compound; space group; method; result
K₂Ag₂HfS₄; C222; r²SCAN with spin–orbit coupling; "valence-band spin splitting Δ_v 10 meV; spin-splitting energy ΔE (CB) 0.00 meV"
C₂H₃N₃O₅SZn₂; Pnma; r²SCAN with spin–orbit coupling; "valence-band spin splitting Δ_v 0.00 meV; valence-band linear Rashba/Dresselhaus spin-splitting coefficient 0.00 eV Å; spin-splitting energy ΔE (CB) 0.00 meV; spin-splitting parameter α of the conduction band 0.00 eV Å"
Cs₂Li₂GeCl₆; C2/m; r²SCAN with spin–orbit coupling; "valence-band spin splitting Δ_v 0.00 meV; valence-band linear Rashba/Dresselhaus spin-splitting coefficient 0.00 eV Å; spin-splitting energy ΔE (CB) 0.00 meV; spin-splitting parameter α of the conduction band 0.00 eV Å"
BaAl2Te4; P4/nbm; r²SCAN with spin–orbit coupling; "valence-band spin splitting Δ_v 0.00 meV; valence-band linear Rashba/Dresselhaus spin-splitting coefficient 0.00 eV Å; spin-splitting energy ΔE (CB) 0.00 meV; spin-splitting parameter α of the conduction band 0.00 eV Å"
Bi₃AlSe₆; Cmc2₁; r²SCAN with spin–orbit coupling; "valence-band spin splitting Δ_v 3 meV; valence-band linear Rashba/Dresselhaus spin-splitting coefficient 0.13 eV Å; spin-splitting energy ΔE (CB) 600 meV"
La₂TeO₆; P2₁2₁2₁; r²SCAN with spin–orbit coupling; "valence-band spin splitting Δ_v 11 meV; spin-splitting energy ΔE (CB) 0.00 meV"
C₁₂H₁₄Br₂SiZr; C2/c; r²SCAN with spin–orbit coupling; "valence-band spin splitting Δ_v 0.00 meV; valence-band linear Rashba/Dresselhaus spin-splitting coefficient 0.00 eV Å; spin-splitting energy ΔE (CB) 0.00 meV; spin-splitting parameter α of the conduction band 0.00 eV Å"
P₂S₇; P-1; r²SCAN with spin–orbit coupling; "valence-band spin splitting Δ_v 0.00 meV; valence-band linear Rashba/Dresselhaus spin-splitting coefficient 0.00 eV Å; spin-splitting energy ΔE (CB) 0.00 meV; spin-splitting parameter α of the conduction band 0.00 eV Å"
Sr₅Sn₂Te₂; Cmce; r²SCAN with spin–orbit coupling; "valence-band spin splitting Δ_v 0.00 meV; valence-band linear Rashba/Dresselhaus spin-splitting coefficient 0.00 eV Å; spin-splitting energy ΔE (CB) 0.00 meV; spin-splitting parameter α of the conduction band 0.00 eV Å"
CaCuAs; P6₃/mmc; r²SCAN with spin–orbit coupling; "valence-band spin splitting Δ_v 0.00 meV; valence-band linear Rashba/Dresselhaus spin-splitting coefficient 0.00 eV Å; spin-splitting energy ΔE (CB) 0.00 meV; spin-splitting parameter α of the conduction band 0.00 eV Å"
KMgAlF6; Imma; r²SCAN with spin–orbit coupling; "valence-band spin splitting Δ_v 0.00 meV; valence-band linear Rashba/Dresselhaus spin-splitting coefficient 0.00 eV Å; spin-splitting energy ΔE (CB) 0.00 meV; spin-splitting parameter α of the conduction band 0.00 eV Å"
In2GeSe; I-42d; r²SCAN with spin–orbit coupling; "valence-band spin splitting Δ_v 4 meV; spin-splitting energy ΔE (CB) 0.00 meV; spin-splitting parameter α of the conduction band 0.79 eV Å"
Fr₂PBr₅; I4mm; r²SCAN with spin–orbit coupling; "valence-band spin splitting Δ_v 0.00 meV; spin-splitting energy ΔE (CB) 0.00 meV"
RbAgTiF6; P312; r²SCAN with spin–orbit coupling; "valence-band spin splitting Δ_v 2 meV; spin-splitting energy ΔE (CB) 0.00 meV"
Zn₃Ti₂O₇; Cmc2₁; r²SCAN with spin–orbit coupling; "valence-band spin splitting Δ_v 7 meV; spin-splitting energy ΔE (CB) 0.00 meV"
FrTaSiS₅; P-1; r²SCAN with spin–orbit coupling; "valence-band spin splitting Δ_v 0.00 meV; valence-band linear Rashba/Dresselhaus spin-splitting coefficient 0.00 eV Å; spin-splitting energy ΔE (CB) 0.00 meV; spin-splitting parameter α of the conduction band 0.00 eV Å"